Simulation summary

Q: What does HSE06 give for HfMo5 (space group P4/mmm)?
A: The unit cell volume (6 atoms) is 97.52 Å³.

Task: estimate the PBEsol result for anti-Ruddlesden–Popper Ca4As2O (space group I4/mmm).
Answer: volume of the unit cell (Z = 2) 308.7 Å³

Task: estimate the PET-OMAD-S (machine-learned potential) result for As2 P1 Pb2 Sb1 Zn2 (space group P1).
Answer: volume of the unit cell 429.2 Å³ and number of formula units Z 2

Task: estimate the PET-OMat-S+D3(BJ) (machine-learned potential) result for AuPS2 (space group Pm).
Answer: cell volume (4 atoms) 85.26 Å³

Q: What does PBEsol give for C1b MnNiSb?
A: The volume of the conventional unit cell (12 atoms) is 203.0 Å³ and the volume per atom is 16.92 Å³.

Task: estimate the PBEsol result for Ga1 H5 K2 (space group P4/mmm).
Answer: unit cell volume 119.1 Å³ and number of formula units Z 1

Task: estimate the N12 result for AlN (aluminum nitride) (space group Fm-3m).
Answer: unit cell volume 64.19 Å³ and number of atoms in the cell 8

Q: What does HSE06+D3 give for Ba1 In2 S6 Si1 (space group P31)?
A: The unit cell volume is 722.1 Å³ and the number of formula units Z is 3.

Q: What does optB88-vdW give for Hf3S2SeTe3 (space group P31m)?
A: The cell volume is 245.6 Å³ and the number of formula units Z is 1.

Task: estimate the SevenNet-0 (machine-learned potential) result for Li2IrO3 (space group C2/m).
Answer: volume of the unit cell 317.8 Å³, number of atoms in the cell 24 and volume per atom 13.24 Å³

Q: What does r2SCAN give for Si7 Sn5 (space group Cm)?
A: The unit cell volume (Z = 2) is 618.1 Å³.

Q: What does PET-OMAD-S (machine-learned potential) give for Au4 Ca3 Sr1 (space group P3m1)?
A: The unit cell volume is 230.7 Å³, the number of atoms in the cell is 8 and the volume per atom is 28.83 Å³.